Simulation summary

ZnCu$_{2}$O$_{4}$ (I4$_{1}$/a), (001) in-plane biaxial strain of -2.4% | r²SCAN | perpendicular strain ε$_{⊥}$ along the (001) normal: 1.692 %
La$_{4}$Si$_{2}$O$_{7}$S$_{3}$ (I4$_{1}$/amd), $\mathrm{v_{La}}$ defect, Wyckoff site 16h, x = 0, y = 0.01, z = 0.34 | HSE (remark: further charges may be stable) | (3+/+) CTL below the CBM: 3.40 eV | (+/3-) CTL above the VBM: 1.12 eV | (+/3-) CTL below the CBM: 2.62 eV
AlZnAu$_{2}$Sr (I$\bar{4}$m2) | r²SCAN | bulk modulus B: 75 GPa
Zn$_{5}$AuAg$_{4}$ (P4/mmm) | r²SCAN | real part of the dielectric constant at a wavelength of 633 nm: -12 | imaginary permittivity ε″ at 633 nm: 3.7